[r²SCAN+U] UTl₃Br₆ [P2₁/c, No. 14]: Bader volume averaged over Tl sites = 33.8 Å3, Bader volume averaged over U sites = 22.8 Å3, Bader volume averaged over Br sites = 41.4 Å3
[DFT-r2SCAN] Sc4Al3Sn [Pmm2]: Bader volume averaged over Sc sites = 13.5 Å3, Bader volume averaged over Al sites = 28.2 Å3, Bader volume averaged over Sn sites = 36.7 Å3
[r²SCAN+rVV10] SbTe₃ [Pmmm, No. 47]: Bader volume averaged over Sb sites = 27.6 Å3, Bader volume averaged over Te sites = 32.6 Å3
[DFT-r2SCAN] AlPtNd [Pnma, No. 62]: Bader volume averaged over Nd sites = 19.5 Å3, Bader volume averaged over Pt sites = 32.8 Å3, Bader volume averaged over Al sites = 10.4 Å3
[DFT-r2SCAN] PdYF₅ [P-1, No. 2]: Bader volume averaged over Y sites = 12.5 Å3, Bader volume averaged over Pd sites = 20.0 Å3, Bader volume averaged over F sites = 16.0 Å3
[DFT-r2SCAN] GaBaSbO₅ [C2/c, No. 15]: Bader volume averaged over Ba sites = 22.9 Å3, Bader volume averaged over Ga sites = 9.1 Å3, Bader volume averaged over Sb sites = 8.9 Å3, Bader volume averaged over O sites = 14.6 Å3
[r²SCAN+rVV10] Ag₂Cs₂SeS [P2₁/m, No. 11]: Bader volume averaged over Cs sites = 42.0 Å3, Bader volume averaged over Ag sites = 32.3 Å3, Bader volume averaged over Se sites = 40.6 Å3, Bader volume averaged over S sites = 34.3 Å3
[r²SCAN+rVV10] K3Y3TiS8 [R-3m]: Bader volume averaged over K sites = 21.1 Å3, Bader volume averaged over Y sites = 14.4 Å3, Bader volume averaged over Ti sites = 9.3 Å3, Bader volume averaged over S sites = 32.6 Å3
[DFT-r2SCAN] CaC₂ [R-3m, No. 166]: Bader volume averaged over Ca sites = 13.3 Å3, Bader volume averaged over C sites = 18.7 Å3
[DFT-r2SCAN] Mg2PdZnGa [P21/m]: Bader volume averaged over Mg sites = 6.5 Å3, Bader volume averaged over Pd sites = 29.9 Å3, Bader volume averaged over Zn sites = 22.9 Å3, Bader volume averaged over Ga sites = 19.1 Å3
[DFT-r2SCAN] PtCa₄N [C2/c, No. 15]: Bader volume averaged over Ca sites = 17.4 Å3, Bader volume averaged over Pt sites = 54.7 Å3, Bader volume averaged over N sites = 23.6 Å3
[DFT-r2SCAN] Sc₆CuS₅ [C2/m, No. 12]: Bader volume averaged over Cu sites = 25.4 Å3, Bader volume averaged over Sc sites = 10.9 Å3, Bader volume averaged over S sites = 24.7 Å3
[DFT-r2SCAN] Zn₂Ag₅Mg₂ [P-6m2, No. 187]: Bader volume averaged over Mg sites = 6.1 Å3, Bader volume averaged over Ag sites = 21.5 Å3, Bader volume averaged over Zn sites = 16.4 Å3
[DFT-r2SCAN] AlNi₃Ge [P-1, No. 2]: Bader volume averaged over Ni sites = 13.0 Å3, Bader volume averaged over Al sites = 5.8 Å3, Bader volume averaged over Ge sites = 13.7 Å3
[DFT-r2SCAN] AgSr₂O₂F₂ [I4/mmm, No. 139]: Bader volume averaged over Ag sites = 18.9 Å3, Bader volume averaged over Sr sites = 16.3 Å3, Bader volume averaged over O sites = 13.2 Å3, Bader volume averaged over F sites = 15.4 Å3
[DFT-r2SCAN] Sc₂TlF₇ [Cmmm, No. 65]: Bader volume averaged over Tl sites = 28.3 Å3, Bader volume averaged over Sc sites = 8.0 Å3, Bader volume averaged over F sites = 14.1 Å3
[r²SCAN+rVV10] In₂BaSe₄ [Fddd, No. 70]: Bader volume averaged over Ba sites = 27.8 Å3, Bader volume averaged over In sites = 20.3 Å3, Bader volume averaged over Se sites = 36.5 Å3
[DFT-r2SCAN] In₉Pd₄Mg₁₁ [Cmmm, No. 65]: Bader volume averaged over Mg sites = 6.9 Å3, Bader volume averaged over Pd sites = 29.1 Å3, Bader volume averaged over In sites = 33.1 Å3
[r²SCAN+rVV10] PtLa₆Se₃S₂ [C2/m, No. 12]: Bader volume averaged over La sites = 22.8 Å3, Bader volume averaged over Pt sites = 34.6 Å3, Bader volume averaged over Se sites = 32.6 Å3, Bader volume averaged over S sites = 28.5 Å3
[DFT-r2SCAN] cubic V₂ZrO₇ [Pa-3, No. 205]: Bader volume averaged over Zr sites = 10.2 Å3, Bader volume averaged over V sites = 7.8 Å3, Bader volume averaged over O sites = 18.8 Å3
[DFT-r2SCAN] Ni₂CaSi [Cmcm, No. 63]: Bader volume averaged over Ca sites = 14.4 Å3, Bader volume averaged over Ni sites = 18.1 Å3, Bader volume averaged over Si sites = 16.1 Å3
[DFT-r2SCAN] PuPa₃Li₄S₈ [R-3m, No. 166]: Bader volume averaged over Li sites = 3.9 Å3, Bader volume averaged over Pa sites = 20.9 Å3, Bader volume averaged over Pu sites = 20.5 Å3, Bader volume averaged over S sites = 29.1 Å3
[r²SCAN+rVV10] C19H14Cl2N2O [P-1]: Bader volume averaged over C sites = 10.3 Å3, Bader volume averaged over H sites = 5.6 Å3, Bader volume averaged over O sites = 15.5 Å3, Bader volume averaged over N sites = 15.1 Å3, Bader volume averaged over Cl sites = 29.4 Å3
[DFT-r2SCAN] Cu3Au-type Ir₃Ti: Bader volume averaged over Ti sites = 8.3 Å3, Bader volume averaged over Ir sites = 16.3 Å3